Calculated properties

optB86b-vdW predicts that TlInSe<sub>2</sub> in Cmc2<sub>1</sub> has a mass per unit volume of 6.32 g/cc. Measurements on TlInSe2 (tetragonal, I4/mcm) find a density of 7.18 g/cm³ (single crystal, 293 K).
r2SCAN gives RbKPd in F-43m a mass per unit volume of 3.08 g/cc and a cohesive energy E<sub>c</sub> of 1.79 eV per atom.
r2SCAN predicts that YGaH in Cmcm has a mass per unit volume of 5.59 g/cc, a formation energy with respect to competing phases of 40 meV/atom and a DOS at E<sub>F</sub> of 0.32 per eV per atom.
rev-vdW-DF2 gives Ti<sub>2</sub>PTe<sub>2</sub> in P-3m1 a mass per unit volume of 5.77 g/cc, a formation energy with respect to competing phases of -16 meV/atom and a DOS at E<sub>F</sub> of 0.48 per eV per atom.
r2SCAN predicts that TlCl in Fm-3m has a mass per unit volume of 5.98 g/cc, a formation energy with respect to competing phases of 7 meV/atom and a cohesive energy E<sub>c</sub> of 2.86 eV per atom. In the lab, TlCl (Fm-3m) shows a density of 6.37 g/cm³ (NaCl structure). In the lab, TlCl (Pm-3m) shows a cohesive energy of 2.6 eV per atom.
r2SCAN gives PdPtIn<sub>4</sub> in P4/mmm a mass per unit volume of 9.64 g/cc, a formation energy with respect to competing phases of 5 meV/atom, a cohesive energy E<sub>c</sub> of 3.77 eV per atom and a DOS at E<sub>F</sub> of 0.36 per eV per atom.
r2SCAN gives YMgPd in P-62m (no spin) a mass per unit volume of 5.62 g/cc, a cohesive energy E<sub>c</sub> of 4.00 eV per atom and a DOS at E<sub>F</sub> of 0.787 per eV per atom.
r2SCAN gives β-LiSn in I4<sub>1</sub>/amd a mass per unit volume of 4.93 g/cc, a formation energy with respect to competing phases of -20 meV/atom, a cohesive energy E<sub>c</sub> of 2.75 eV per atom and a DOS at E<sub>F</sub> of 0.24 per eV per atom.
r2SCAN gives MgSiAs<sub>2</sub> in C222 a mass per unit volume of 3.60 g/cc and a cohesive energy E<sub>c</sub> of 3.42 eV per atom.
r²SCAN+rVV10 gives Cd2CSe2Br4 in P2/m a mass per unit volume of 4.40 g/cc, a formation energy with respect to competing phases of 254 meV/atom and a cohesive energy E<sub>c</sub> of 2.86 eV per atom.
r2SCAN predicts that AgAuF<sub>6</sub> in R-3m has a mass per unit volume of 6.61 g/cc, a formation energy with respect to competing phases of 48 meV/atom and a cohesive energy E<sub>c</sub> of 2.59 eV per atom.
r2SCAN predicts that BaTa<sub>2</sub>O<sub>6</sub> in Fm-3m has a mass per unit volume of 7.79 g/cc and a cohesive energy E<sub>c</sub> of 7.10 eV per atom. In experiments on BaTa2O6 (hexagonal, P6/mmm), the density is 7.65 g/cm³ (experimental density).